First-principles data

Formula, Space group, Functional, Screening parameter [Å⁻¹]
potassium iodide, "Cmcm, orthorhombic", a fit to the RPA's screening (on r²SCAN's bands), 1.16
KTl₃Cl₄, "Im3̄m, cubic", a fit to the RPA's screening (on r²SCAN's bands), 1.22